Calculated properties

1. Chevrel-phase Mo6NaSe8, double counting: fixed, kelvin: 600: PBEsol+DMFT at 600 K with a fixed double counting magnetic-ion share of the DMFT DOS at the gap edge where that share is smaller (0 if gapless or if a wide band sets the gap) 0.00 %
2. Co2CrSi2V [Pmn2_1, #31]: r²SCAN+DMFT at 600 K with a fixed double counting magnetic-ion share of the DMFT DOS at the gap edge where that share is smaller (0 if gapless or if a wide band sets the gap) 0.00 %
3. Al6CrFeHf3Zr [P3m1, #156], double counting: fixed, bands: pbesol, kelvin: 600: PBEsol+DMFT at 600 K with a fixed double counting magnetic-ion share of the DMFT DOS at the gap edge where that share is smaller (0 if gapless or if a wide band sets the gap) 0.00 %
4. MnTi3 [Fm-3m, #225], double counting: fixed, bands: pbesol, kelvin: 600: PBEsol+DMFT at 600 K with a fixed double counting magnetic-ion share of the DMFT DOS at the gap edge where that share is smaller (0 if gapless or if a wide band sets the gap) 0.00 %, mean persistent Mn moment (DMFT) 0.97 μB
5. Fe3MnMo4Si4 [Pm, #6], double counting: fixed, bands: r2scan, kelvin: 600: r²SCAN+DMFT at 600 K with a fixed double counting magnetic-ion share of the DMFT DOS at the gap edge where that share is smaller (0 if gapless or if a wide band sets the gap) 0.00 %
6. GaMn3Ti2 [P6_3/mmc, #194], double counting: fixed, bands: pbesol, kelvin: 600: PBEsol+DMFT at 600 K with a fixed double counting magnetic-ion share of the DMFT DOS at the gap edge where that share is smaller (0 if gapless or if a wide band sets the gap) 0.00 %
7. Ni5O6 [C2/m]: PBEsol+DMFT at 600 K magnetic-ion share of the DMFT DOS at the gap edge where that share is smaller (0 if gapless or if a wide band sets the gap) 40 %
8. BCo9 [Cmcm, #63], double counting: fixed, bands: pbesol, kelvin: 600: PBEsol+DMFT at 600 K with a fixed double counting magnetic-ion share of the DMFT DOS at the gap edge where that share is smaller (0 if gapless or if a wide band sets the gap) 0.00 %, mean persistent Co moment (DMFT) 1.03 μB
9. Fe5Co4Ge [C2/m]: PBEsol+DMFT at 600 K with a fixed double counting magnetic-ion share of the DMFT DOS at the gap edge where that share is smaller (0 if gapless or if a wide band sets the gap) 0.00 %
10. O6Re2Ru [Pbcn, #60], double counting: fixed, bands: r2scan, kelvin: 600: r²SCAN+DMFT at 600 K with a fixed double counting magnetic-ion share of the DMFT DOS at the gap edge where that share is smaller (0 if gapless or if a wide band sets the gap) 0.00 %
11. Co3PtRh4 [P-6m2, #187], double counting: fixed, bands: r2scan, kelvin: 600: r²SCAN+DMFT at 600 K with a fixed double counting magnetic-ion share of the DMFT DOS at the gap edge where that share is smaller (0 if gapless or if a wide band sets the gap) 0.00 %
12. CCo3Ni3 [P-3m1, #164], double counting: fixed, bands: r2scan, kelvin: 600: r²SCAN+DMFT at 600 K with a fixed double counting magnetic-ion share of the DMFT DOS at the gap edge where that share is smaller (0 if gapless or if a wide band sets the gap) 0.00 %
13. hexagonal MnNiGa [P63/mmc]: PBEsol+DMFT at 600 K with a fixed double counting magnetic-ion share of the DMFT DOS at the gap edge where that share is smaller (0 if gapless or if a wide band sets the gap) 0.00 %
14. Co7Fe [Fm-3m, #225]: r²SCAN+DMFT at 600 K with a fixed double counting magnetic-ion share of the DMFT DOS at the gap edge where that share is smaller (0 if gapless or if a wide band sets the gap) 0.00 %, mean persistent Fe moment (DMFT) 1.70 μB
15. PrMg2Ni [Cmcm], double counting: fixed, bands: pbesol, kelvin: 600: PBEsol+DMFT at 600 K with a fixed double counting (remark: 4f levels left out) magnetic-ion share of the DMFT DOS at the gap edge where that share is smaller (0 if gapless or if a wide band sets the gap) 0.00 %
16. Mn3Al2Si4 [Cmcm], double counting: fixed, bands: pbesol, kelvin: 600: PBEsol+DMFT at 600 K with a fixed double counting magnetic-ion share of the DMFT DOS at the gap edge where that share is smaller (0 if gapless or if a wide band sets the gap) 0.00 %
17. FeNb2 [Imma, #74], double counting: fixed, bands: pbesol, kelvin: 600: PBEsol+DMFT at 600 K with a fixed double counting magnetic-ion share of the DMFT DOS at the gap edge where that share is smaller (0 if gapless or if a wide band sets the gap) 0.00 %
18. FeNiS4 [P2_1/c, #14], double counting: following, bands: r2scan, kelvin: 600: r²SCAN+DMFT at 600 K magnetic-ion share of the DMFT DOS at the gap edge where that share is smaller (0 if gapless or if a wide band sets the gap) 0.00 %
19. As6Co2Fe4Li5 [P2, #3], double counting: fixed, bands: pbesol, kelvin: 600: PBEsol+DMFT at 600 K with a fixed double counting magnetic-ion share of the DMFT DOS at the gap edge where that share is smaller (0 if gapless or if a wide band sets the gap) 0.00 %
20. Cu3Au-type Mn3Sb, double counting: fixed, bands: pbesol, kelvin: 600: PBEsol+DMFT at 600 K with a fixed double counting magnetic-ion share of the DMFT DOS at the gap edge where that share is smaller (0 if gapless or if a wide band sets the gap) 0.00 %, mean persistent Mn moment (DMFT) 3.43 μB